Simulation summary

r2SCAN+rVV10 gives Y4AgBiS8 (R3m) (at 600 K) a median phonon MFP for thermal transport of 23 nm, a median v_g of heat-carrying phonons of 1.8 km/s and a κ-weighted median phonon relaxation time of 8.7 ps.